{"formula": "Bi₂GaAu₃", "sg": "Imm2", "xc": "r2SCAN", "plasma frequency ωp [eV]": 6.40, "RMS Fermi velocity [×10⁵ m/s]": 9.64, "resistivity–mean free path product (ρλ) [×10⁻¹⁶ Ω m²]": 12.1, "lowest plasma frequency ωp [eV]": 5.82, "ωp,max [eV]": 6.77, "resistivity scaling figure of merit ρλ for the best axis [×10⁻¹⁶ Ω m²]": 11.0}
{"formula": "Ni₂SrS₃", "sg": "P4₁2₁2", "xc": "r2SCAN", "r2SCAN band gap without spin-orbit coupling [eV]": 0.64}